Compound, Space group, Functional, Field gradient Vzz (Sc) [×10²¹ V/m²], Field gradient's asymmetry (Sc), Quadrupole coupling size (Sc) [MHz], Highest NQR line (Sc) [MHz], Field gradient Vzz (Zr) [×10²¹ V/m²], Field gradient's asymmetry (Zr)
ScZrMnSi2, C2/m, r2SCAN, -0.72, 0.26, 3.83, 0.816, -4.11, 0.31